Ca₂N₂Cl in C2/c, monoclinic / r²SCAN / unit cell volume (20 atoms) 338.2 Å³ / volume per atom 16.91 Å³